Calculated properties

Formula & Space group & System & Theory & Calculated energy gap [eV] & observed \\
\hline
Sn₄ReTa₃W₄ & #38 & - & HSE06 & 0.00 & - \\
C$_{13}$H$_{10}$CuN$_2$O$_6$ & P$\bar{1}$ & - & r2SCAN+rVV10 & 1.78 & - \\
Fe4CoGa & P4/mmm & - & PBEsol+SOC & 0.00 & - \\
Sc$_4$Co$_2$Au & - & slab model of the (0001) surface, ~14 Å thick, indexed on the ordered crystal's axes & rev-vdW-DF2 & 0.00 & - \\
V2WC2 & R3m & - & HSE06 & 0.00 & - \\
Pt12ZnSn3 & P4/mmm & - & r2SCAN & 0.00 & - \\
Bi$_2$O$_2$(SO$_4$) & C2/c & - & r2SCAN & 3.34 & - \\
Cs2HF & R-3m & - & HSE06 & 4.37 & - \\
MgAs$_2$ & I4$_1$22 & - & GLLB-SC & 1.63 & - \\
NaAlP & C2/m & - & HSE06 & 0.97 & - \\
Y8PdTe4Se3 & R-3m & - & r2SCAN+rVV10 & 0.00 & - \\
calcium ferrite-type CaAl$_2$O$_4$ & - & - & HSE06 & 6.76 & - \\
Pt$_3$Au$_5$ & R$\bar{3}$m & - & HSE06 & 0.00 & - \\
claudetite (arsenious oxide) & - & - & HSE06 & 5.02 & band gap = 4.0 eV (monoclinic) \\
Heusler Ru$_2$VGa & - & - & r2SCAN & 0.00 & - \\
Ge$_3$Si$_2$C & Cm & biaxial ε$_∥$ = -2%, (001) plane & GFN1-xTB (tight binding) & 0.00 & - \\